{"formula": "SrAl₂Te₂Se₂", "sg": "Cccm", "case": "300 K", "xc": "r2SCAN+rVV10", "cutoff frequency for 50% of the phonon heat transport [1/cm]": 39, "cutoff frequency for 90% of the phonon heat transport [1/cm]": 315}
{"formula": "LiMnFeO₄", "sg": "Imma", "case": "600 K", "xc": "r2SCAN+U", "cutoff frequency for 50% of the phonon heat transport [1/cm]": 77, "cutoff frequency for 90% of the phonon heat transport [1/cm]": 189}